Calculated properties

Calculations on Hf7Ni6 (R-3m, No. 166) with PBEsol yield a unit cell volume (hexagonal axes, 39 atoms) of 608.7 Å³.
Calculations on La4Pt4Bi3Sb (P-43m) with PBEsol yield a unit cell volume of 320.2 Å³ and a number of formula units Z of 1.
Calculations on Si3GeSn2 (Imm2, No. 44) with PBEsol yield a unit cell volume (Z = 2) of 298.6 Å³ and a volume per atom of 24.89 Å³.
With PBE, we obtain for L12 ScAl3 (Pm-3m) a unit cell volume of 69.25 Å³ and a number of atoms in the cell of 4.
With optB88-vdW, we obtain for FeAs (F-43m, No. 216) a unit cell volume of 144.6 Å³ and a number of formula units Z of 4.
With r2SCAN, we obtain for Li6Ba (P4/mmm, No. 123) a unit cell volume (Z = 1) of 195.4 Å³.
With HSE06, we obtain for IrSn (Cmcm, No. 63) a unit cell volume (Z = 4) of 153.6 Å³.
With r2SCAN, we obtain for FeNiB (Fmmm, No. 69) a unit cell volume (Z = 8) of 212.6 Å³.